DFT results

Within r2SCAN with HSE06 band edges, a Ce_Mg center in inverse spinel MgGa2O4 [Imma] (in the growth that favours it most) (remark: further charges may be stable) is found to have a formation energy at the VBM for charge state +2 of -3.30 eV.

An In_Cu center in Cu2In2SeS3 [C2] (in the growth that favours it most) was studied in r2SCAN with HSE06 band edges (remark: further charges may be stable), where its formation energy at the VBM for charge state +2 equals -0.49 eV, its formation energy at the VBM for charge state +1 equals 0.56 eV and its formation energy at the VBM for charge state 0 equals 1.63 eV.

Within r2SCAN with HSE06 band edges, an Al_Sc center in Sc2Se3 [C2/m] (site 2a at 0 0 0, in the growth that favours it most) is found to have a formation energy at the VBM for charge state 0 of 0.52 eV.

A Cl_O center in In3PO4 [P6_3] (site 6c at 0.13 0.55 0.62, in the growth that favours it most) was studied in r2SCAN with HSE06 band edges, where its formation energy at the VBM for charge state +1 equals 1.59 eV and its formation energy at the VBM for charge state -1 equals 2.52 eV.

A F_O center in KAgO [I4/mmm] (in the growth that favours it most) was studied in r2SCAN with HSE06 band edges, where its formation energy at the VBM for charge state +1 equals 0.81 eV, its formation energy at the VBM for charge state 0 equals 2.74 eV and its formation energy at the VBM for charge state -1 equals 5.06 eV.

A F_S center in perovskite CaHfS3 (site 4c at 0.47 0.25 0.62, in the growth that favours it most) was studied in r2SCAN with HSE06 band edges, where its formation energy at the VBM for charge state +1 equals -0.96 eV and its formation energy at the VBM for charge state 0 equals 1.37 eV.

I vacancy in TaOI2 [C2/m] (site 4i at 0.13 0 0.07, in equilibrium with the phases into which the crystal would decompose) was studied in r2SCAN+rVV10 with HSE06 band edges (remark: further charges may be stable), where its formation energy at the VBM for charge state +1 equals 0.36 eV.

A Va_Se center in HgRh2Se4 [Fd-3m] (in the growth that favours it most) was studied in r2SCAN with HSE06 band edges (remark: further charges may be stable), where its formation energy at the VBM for charge state +2 equals 1.75 eV, its formation energy at the VBM for charge state +1 equals 1.72 eV and its formation energy at the VBM for charge state 0 equals 0.85 eV.

Within r2SCAN with HSE06 band edges, a F_O center in Sr2Sb2O2Se3 [C2/m] (in the growth that favours it most) (remark: By its imaginary polar vibration the perfect crystal would distort at 0 K, and these numbers are for the undistorted form) is found to have a formation energy at the VBM for charge state 0 of 1.28 eV and a formation energy at the VBM for charge state -1 of 2.05 eV.

A K_Ba center in Ba6SnNb4O18 [R-3m] (site 6c at 0 0 0.36, in the growth that favours it most) was studied in r2SCAN with HSE06 band edges (remark: further charges may be stable), where its formation energy at the VBM for charge state -1 equals 2.30 eV.

A Va_O center in Ba7SrTi8O24 [I4mm] (site 8d at 0.25 0 0.87, in the growth that favours it most) was studied in r2SCAN with HSE06 band edges (remark: further charges may be stable; By its imaginary polar vibration the perfect crystal would distort at 0 K, and these numbers are for the undistorted form), where its formation energy at the VBM for charge state +2 equals -6.12 eV.

Within r2SCAN with HSE06 band edges, a Ho_Cd center in Ba3CdTa2O9 [P-3m1] (in the growth that favours it most) (remark: further charges may be stable) is found to have a formation energy at the VBM for charge state +1 of -3.41 eV.